(011)-oriented ordered W₀.₂₅Mo₀.₇₅ surface (Immm, no. 71), terminated by half a plane of Mo, with Mo and W beneath; r²SCAN; scalar surface stress ½ Tr f (positive if tensile) 3.6 N/m
CaAgSb (P63mc), (11-20) surface, ending in CaAgSb over CaAgSb; r²SCAN+rVV10; scalar surface stress ½ Tr f (positive if tensile) 0.4 N/m